orthorhombic NiGe [Pnma] | PBE | conventional cell volume: 109.5 Å³ | number of atoms in the cell: 8 | volume per atom: 13.69 Å³
Tl2Te [C2/c] | r2SCAN | conventional cell volume: 4600 Å³ | number of formula units Z: 44
Y4GaInN6 [C2/m] | PBEsol | conventional cell volume: 319.7 Å³ | number of formula units Z: 2
spinel-type K2Cd(CN)4 | MS2 | conventional cell volume: 2144 Å³ | number of formula units Z: 8